HSE06 hybrid DFT predicts that a neutral vacant Sn site (VSn) (next to 2 Ge and 2 Si) in monoclinic ordered Sn₀.₂₅Ge₀.₆₂₅Si₀.₁₂₅ (Pm, #6) (relative to the pure elements, supercell of 32 atoms) (remark: doubtful: it includes the strain energy of another functional's geometry) has a formation energy of 3.68 eV.